First-principles data

1. CrSiTe3 [R-3]: rev-vdW-DF2 ΔE_f -0.13 eV atom⁻¹
2. In₂SSe₂ [Cm]: HSE12s cell volume per atom 29.3 Å³ per atom
3. Ca₂PtH₄ [Pmmn]: r2SCAN shifted to the HSE06 gap refractive index for 589 nm light polarised parallel to the a-axis 3.61, refractive index at 589 nm for light polarized along b 2.55, refractive index n_c at 589 nm 3.54
4. NOF [P2₁2₁2₁]: r2SCAN+rVV10 density of states effective mass for electrons 7.5 mₑ, 300 K effective density of conduction-band states N_C 5.1e+20 cm⁻³, energy difference between the first and second conduction bands 0.00 eV, hole mass 8.6 mₑ, effective hole mass for density of states calculations 16 mₑ, N_v at 300 K 1.6e+21 cm⁻³
5. Zr11VO24 [P1]: r2SCAN+U and HSE06 electronic dielectric constant 4.60, ionic dielectric constant 15.1, refractive index 2.14, Δn 0.063, normal-incidence reflectance below the band gap 0.132, electronic polarizability volume 54.9 Å³ per formula unit
6. (111) MgH₄C₄O₆ surface [C2/c], outermost layer a half layer of H, subsurface O, from the bulk band edges: HSE CBM depth below vacuum 2.37 eV
7. VTa₂W₃ [P4/mmm]: LDA (VWN) electronic DOS in a window of about ±0.2 eV centered on the Fermi energy 0.788 states/eV per atom
8. ordered Ga₀.₅Al₀.₅BAs₂ [I4̄]: r²SCAN net magnetization 0.00 Bohr magnetons per atom